Computed values

Crystal, Symmetry, Method, Result
BAl3P2As2, P3m1, r2SCAN+D3(BJ), cell volume (8 atoms) 154.2 Å³
ScSiSe, P4/nmm, DFT-r2SCAN, unit cell volume (Z = 2) 113.0 Å³
YTi2Al4, I4/mmm, DFT-r2SCAN, conventional cell volume (Z = 2) 256.3 Å³
FeRu4Os, P-6m2, DFT-r2SCAN, unit cell volume (Z = 1) 80.34 Å³; volume per atom 13.39 Å³
SiC, P42/mnm, Tersoff (force field), cell volume 84.01 Å³; number of formula units Z 4
RbAgCl3, C2/c, DFT-r2SCAN, cell volume 595.2 Å³; number of formula units Z 4; volume per atom 29.76 Å³
FeIr2Pt, C2/m, DFT-r2SCAN, unit cell volume 112.4 Å³; number of atoms in the cell 8; volume per atom 14.05 Å³
YPdZn, Cmcm, DFT-r2SCAN, volume of the conventional unit cell 232.8 Å³; number of formula units Z 4; volume per atom 19.40 Å³